Pb₃SnSeTe₃ [P4/mmm, No. 123]
functional: r2SCAN
cell volume V (8 atoms): 263.6 Å³

dittmarite-type NH₄NiPO₄·H₂O
functional: r2SCAN+U+rVV10
cell volume V: 227.4 Å³
number of atoms in the cell: 28
volume per atom: 8.120 Å³

V₆PtAl [Pm3̄, No. 200]
functional: optPBE-vdW
cell volume: 111.3 Å³
number of formula units Z: 1
volume per atom: 13.91 Å³

C12H21CuN2Si [P-1]
functional: r2SCAN+rVV10
volume of the conventional unit cell: 651.2 Å³
number of formula units Z: 2

Ni₂AuGa [P4/mmm, No. 123]
functional: rSCAN
unit cell volume: 51.70 Å³
number of formula units Z: 1

MoGeC₂ [P3m1, No. 156]
functional: HSE06
unit cell volume: 97.49 Å³
number of atoms in the cell: 8
volume per atom: 12.19 Å³

Ag₆GeSO₈ [I4₁/amd, No. 141]
functional: MACE-MPA-0 (machine-learned potential)
unit cell volume: 941.4 Å³
number of formula units Z: 4
volume per atom: 14.71 Å³

VNb₃S₄Se₄ [P3̄m1, No. 164]
functional: PBE+D3(BJ)
unit-cell volume (12 atoms): 228.2 Å³
volume per atom: 19.02 Å³

Sr4Mg3BeCo4(PO4)8 [P1]
functional: r2SCAN+U
volume of the conventional unit cell (52 atoms): 607.9 Å³

Y3Al4Ge2 [P-62m]
functional: PBEsol
cell volume: 178.3 Å³
number of formula units Z: 1

silica [P6₂22, No. 180]
functional: MACE-MPA-0+D3(BJ) (machine-learned potential)
volume of the unit cell (9 atoms): 124.3 Å³

Cd₂Rh₂O₇ [Fd3̄m, No. 227]
functional: r2SCAN
unit cell volume: 1023 Å³
number of formula units Z: 8